Within r2SCAN meta-GGA, BiMg3 (#221) is found to have an elastic stiffness C11 of 55.7 GPa, an elastic stiffness C12 of 36.6 GPa and an elastic stiffness C44 of 17.6 GPa.

Within r2SCAN meta-GGA, Rh2LaSi (#63) is found to have an elastic stiffness C11 of 203 GPa, an elastic stiffness C12 of 105 GPa, an elastic stiffness C13 of 106 GPa, an elastic stiffness C22 of 188 GPa, an elastic stiffness C23 of 117 GPa and an elastic stiffness C33 of 207 GPa.

Within r2SCAN meta-GGA, the 119Sn Mössbauer spectrum of Sn2Ni3Ca2 (#51) is found to have a mean isomer shift δ with respect to CaSnO3 or SnO2 of 1.69 mm/s.

Within HSE06 hybrid DFT, Al2CdZn2 (#139) is found to have a cell volume per atom of 18.5 Å3/atom.

Within GGA-PBEsol, Fe5V (#10) (remark: doubtful) is found to have a cell length a of 3.929 Å, a unit-cell edge length b of 2.870 Å, a lattice parameter c of 6.224 Å, a ρ_calc of 8.233 g/cm³, a mean NN distance of 2.431 Å and an average nearest-neighbor distance around V (CN = 8) of 2.435 Å.

Within HSE06 hybrid DFT, CsCa2TaO5 (Immm) is found to have a θ_D^el of 433.4 K.

Within r2SCAN meta-GGA, NaCrSe2 (R-3m) (at 600 K) is found to have a κ_L of 3.2 W m⁻¹ K⁻¹, a phonon thermal conductivity of the isotopically pure crystal of 3.2 W m⁻¹ K⁻¹, a phonon thermal conductivity κ_ph in grains of size 100 nm of 2.8 W m⁻¹ K⁻¹, a thermal diffusivity of the lattice of 1.6 mm²/s, a constant-volume volumetric heat capacity ρc_v of 1.97 MJ/(m³ K) and a heat-capacity-weighted mean anharmonic linewidth relative to frequency (%) of 3.4.

Within GGA-PBEsol, WTaHf2C4 (#59) is found to have a net magnetic moment μ of 0.00 μB per atom.